First-principles data

Within r²SCAN, orthorhombic Rh5IrGa6 [Immm, no. 71] is found to have a mean Bader charge (Rh) of -0.64 e, a mean Bader charge (Ir) of -1.01 e and a mean Bader charge (Ga) of 0.70 e.
Within r²SCAN, orthorhombic Pt5Al2Si [Pbam, no. 55] is found to have a mean Bader charge (Pt) of -1.18 e, a mean Bader charge (Al) of 2.16 e and a mean Bader charge (Si) of 1.60 e.
Within r²SCAN, HfTi2ZnN [P4/mmm] is found to have a mean Bader charge (Hf) of 1.30 e, a mean Bader charge (Ti) of 1.15 e, a mean Bader charge (Zn) of -1.48 e and a mean Bader charge (N) of -2.12 e.
monoclinic KPbBeBr5 [C2/c, no. 15] was studied in r2SCAN+rVV10, where its mean Bader charge (K) equals 0.87 e, its mean Bader charge (Pb) equals 1.22 e, its mean Bader charge (Be) equals 1.69 e and its mean Bader charge (Br) equals -0.75 e.
MgAlVO4 [Imma] was studied in r2SCAN+U, where its mean Bader charge (Mg) equals 1.75 e, its mean Bader charge (Al) equals 2.56 e, its mean Bader charge (V) equals 1.93 e and its mean Bader charge (O) equals -1.56 e.
Within r²SCAN, Pd5PtCu2 [Pbam] is found to have a mean Bader charge (Pd) of -0.07 e, a mean Bader charge (Pt) of -0.33 e and a mean Bader charge (Cu) of 0.35 e.
tetragonal La2AgAl [P4/mmm, no. 123] was studied in r²SCAN, where its mean Bader charge (La) equals 1.16 e, its mean Bader charge (Ag) equals -1.12 e and its mean Bader charge (Al) equals -1.20 e.
Within r2SCAN+rVV10, monoclinic TlUSe3 [C2/m, no. 12] is found to have a mean Bader charge (Tl) of 0.60 e, a mean Bader charge (U) of 1.98 e and a mean Bader charge (Se) of -0.86 e.
Within r2SCAN+rVV10, tetragonal Y2Ti2O5Te2 [I4/mmm, no. 139] is found to have a mean Bader charge (Y) of 2.00 e, a mean Bader charge (Ti) of 2.28 e, a mean Bader charge (O) of -1.27 e and a mean Bader charge (Te) of -1.10 e.
orthorhombic Ba2PdAuAl4 [Amm2, no. 38] was studied in r²SCAN, where its mean Bader charge (Ba) equals 1.19 e, its mean Bader charge (Pd) equals -2.93 e, its mean Bader charge (Au) equals -3.09 e and its mean Bader charge (Al) equals 0.91 e.
orthorhombic Ca3PdPt2 [Cmmm, no. 65] was studied in r²SCAN, where its mean Bader charge (Ca) equals 1.36 e, its mean Bader charge (Pd) equals -1.11 e and its mean Bader charge (Pt) equals -1.48 e.
tetragonal TaIr4Al3 [P4/mmm, no. 123] was studied in r²SCAN, where its mean Bader charge (Ta) equals 1.38 e, its mean Bader charge (Ir) equals -2.06 e and its mean Bader charge (Al) equals 2.29 e.
Within r²SCAN, orthorhombic LaFe6Al6 [Immm, no. 71] is found to have a mean Bader charge (La) of 1.23 e, a mean Bader charge (Fe) of -0.89 e and a mean Bader charge (Al) of 0.69 e.
tetragonal Fe2Co5AlB2 [P4/mbm, no. 127] was studied in r²SCAN, where its mean Bader charge (Fe) equals 0.66 e, its mean Bader charge (Co) equals -0.51 e, its mean Bader charge (Al) equals 1.98 e and its mean Bader charge (B) equals -0.38 e.
Within r2SCAN+rVV10, monoclinic Ti2SbSe6 [C2/m, no. 12] is found to have a mean Bader charge (Ti) of 1.72 e, a mean Bader charge (Sb) of 1.17 e and a mean Bader charge (Se) of -0.77 e.
Within r2SCAN+U, tetragonal Cs2V5O13 [I4mm, no. 107] is found to have a mean Bader charge (Cs) of 0.92 e, a mean Bader charge (V) of 2.25 e and a mean Bader charge (O) of -1.01 e.
triclinic AgMo6Br13 [P-1, no. 2] was studied in r2SCAN+U+rVV10, where its mean Bader charge (Ag) equals 0.52 e, its mean Bader charge (Mo) equals 0.97 e and its mean Bader charge (Br) equals -0.49 e.
tetragonal Sc2TiCu [P4/mmm, no. 123] was studied in r²SCAN, where its mean Bader charge (Sc) equals 1.23 e, its mean Bader charge (Ti) equals -0.84 e and its mean Bader charge (Cu) equals -1.62 e.
Within r2SCAN+rVV10, orthorhombic ordered Sn0.2Ge0.8Te [Immm, no. 71] is found to have a mean Bader charge (Sn) of 0.68 e, a mean Bader charge (Ge) of 0.43 e and a mean Bader charge (Te) of -0.48 e.
monoclinic Tl2AgPaS4 [P2/m, no. 10] was studied in r2SCAN+rVV10, where its mean Bader charge (Tl) equals 0.60 e, its mean Bader charge (Ag) equals 0.49 e, its mean Bader charge (Pa) equals 2.30 e and its mean Bader charge (S) equals -1.00 e.
FrHTe [Amm2] was studied in r2SCAN+rVV10, where its mean Bader charge (Fr) equals 0.77 e, its mean Bader charge (H) equals -0.02 e and its mean Bader charge (Te) equals -0.75 e.
Within r²SCAN, FrKF4 [C2/c] is found to have a mean Bader charge (Fr) of 0.98 e, a mean Bader charge (K) of 0.91 e and a mean Bader charge (F) of -0.47 e.
Within r2SCAN+U, YBiCr2O8 [F222] is found to have a mean Bader charge (Y) of 2.32 e, a mean Bader charge (Bi) of 2.15 e, a mean Bader charge (Cr) of 2.10 e and a mean Bader charge (O) of -1.08 e.
Gd4MgRh [F-43m] was studied in r²SCAN, where its mean Bader charge (Gd) equals 0.73 e and its mean Bader charge (Rh) equals -2.28 e.